When trigonal AgAuNb₂Se₄ [P3̄m1, #164] is calculated with r²SCAN, the unit cell volume is 172.9 Å³ and the number of atoms in the cell is 8.
We ran r²SCAN on trigonal Sc₂In₃AlN₆ [P3m1, #156] and found that its unit cell volume (Z = 1) is 138.5 Å³ and its volume per atom is 11.54 Å³.